Computed values

## PKU-5 (Al4B6O15), B vacancy, site 9b at 0.18 0.04 0.31
r2SCAN with HSE06 band edges results
ZPL (e⁻ capture at q = -1): 4.20 eV
lattice reorganization energy λ (e⁻ capture, initial q = -1): 4.74 eV
mean phonon energy of the q → q − 1 electron-capture transition with q = -1: 90 meV
classical barrier for electron capture by multiphonon emission at a center of charge -1: 0.02 eV

## Cu₃CaSi₂ [C2/m]
GGA-PBEsol results
calculated energy band gap: 0.00 eV

## Ru₇Mo [P6̄m2]
r²SCAN results
D(E_F): 0.75 per eV per atom

## ZrCuKSe₃ [Cmcm]
r2SCAN with spin–orbit coupling results
SOC-induced valence-band spin splitting: 0.00 meV
α (VB spin splitting): 0.00 eV Å
energy separation of the spin-split conduction bands: 0.00 meV
conduction-band spin-splitting coefficient α: 0.00 eV Å

## polar corundum gallium iron oxide
r²SCAN results
crystal density: 5.85 g/cm3
decomposition energy (negative if stable): 41 meV per atom
E_coh: 5.05 eV per atom
observed: FeGaO3 (orthorhombic, Pna21): density 5.53 g/cm³ (single crystal, X-ray density, Ga(2-x)Fe(x)O3 with x near 1, X-ray diffraction)

## NiMgP [P6̄2m]
r²SCAN results
nickel 3d occupation number per atom: 8.9
mean energy of the filled nickel 3d states measured from the Fermi level: -2.26 eV
phosphorus 3p occupation number per atom: 4.5
mean energy of the filled phosphorus 3p states measured from the Fermi level: -4.48 eV

## cubic pyrochlore silver metaantimonate, p-type conduction
HSE06 with spin–orbit coupling results
remark: The holes are so heavy that they may hop rather than move in bands, which the calculation assumes
Seebeck coefficient at 300 K and a carrier concentration of 1e+18 cm⁻³: 775 uV/K
Seebeck coefficient at 300 K and a carrier concentration of 1e+19 cm⁻³: 577 uV/K
Seebeck coefficient at 300 K and a carrier concentration of 1e+20 cm⁻³: 384 uV/K
Seebeck coefficient at 300 K and a carrier concentration of 1e+21 cm⁻³: 219 uV/K

## stibiocolumbite (NbSbO₄), temp. 600 K
r²SCAN results
phonon thermal conductivity along the a axis: 1.7 W m-1 K-1
b-direction phonon thermal conductivity k_ph: 1.2 W m-1 K-1
lattice thermal conductivity along [001]: 1.5 W m-1 K-1

## GaZnPd₂Sr₂ [Ibam]
r²SCAN results
ΔH_f: -0.57 eV per atom

## CdMg₅S₆ [C2/m], Ga_Cd center
the study of a defect in HSE06 (with r2SCAN's lattice and size correction) results
HSE06 donor ionization energy: 0.96 eV
HSE06 defect acceptor level above the VBM: 2.12 eV
deepest defect energy level above the VBM or below the CBM, whichever is closer (DFT-HSE06): 0.96 eV

## magnesium oxide (100) [Fm3̄m]/uranyl fluoride (0001) [R3̄m]
r2SCAN+rVV10 results
ideal work of separation: 0.31 J m-2
closest atomic contact across the interface: 2.20 Å
interface dipole: -1.13 eV

## chalcopyrite magnesium germanium diarsenide
HSE results
calculated energy band gap: 1.54 eV